{"formula": "LiCa₃OsO₆", "sg": "R3̄c, #167", "xc": "HSE06", "volume of the unit cell (hexagonal axes) [Å³]": 797.9, "number of formula units Z": 6}
{"formula": "Na₆Ti₂MnF₁₈", "sg": "P3̄m1, #164", "xc": "PBE+U", "unit cell volume [Å³]": 379.9, "number of atoms in the cell": 27}
{"formula": "ordered Mg₀.₈Zn₀.₂S", "sg": "C2/m, #12", "xc": "PBEsol", "volume of the conventional unit cell (20 atoms) [Å³]": 348.6}
{"formula": "SrMoWS₆", "sg": "C2/m, #12", "xc": "HSE06", "unit cell volume (Z = 4) [Å³]": 850.0}
{"formula": "Rb₂Pt₃Nb₂O₁₂", "sg": "C2/m, #12", "xc": "r²SCAN+rVV10", "conventional cell volume (Z = 2) [Å³]": 632.7}
{"formula": "TiAu2", "sg": "I4/mmm", "xc": "r2SCAN", "unit cell volume (6 atoms) [Å³]": 101.3}
{"formula": "In4N3P", "sg": "P3m1", "xc": "PBEsol", "unit cell volume (8 atoms) [Å³]": 140.9}
{"formula": "Zr2Re3Co", "sg": "R-3m", "xc": "r2SCAN", "conventional cell volume (hexagonal axes) [Å³]": 299.0, "number of atoms in the cell": 18}
{"formula": "Cs₂Rb₂NaAg₃S₄", "sg": "Fmm2, #42", "xc": "PBEsol", "unit cell volume [Å³]": 1257, "number of atoms in the cell": 48}
{"formula": "B2 YMg", "sg": "Pm-3m", "xc": "r2SCAN", "unit-cell volume (Z = 1) [Å³]": 55.52}
{"formula": "Zr₄Cr₃C₂N₅", "sg": "R3m, #160", "xc": "SevenNet-0 (machine-learned potential)", "cell volume (hexagonal axes, Z = 3) [Å³]": 455.1}
{"formula": "Al3SbAs2", "sg": "P3m1", "xc": "PET-OMAD-S (machine-learned potential)", "cell volume V (Z = 1) [Å³]": 149.2, "volume per atom [Å³]": 24.87}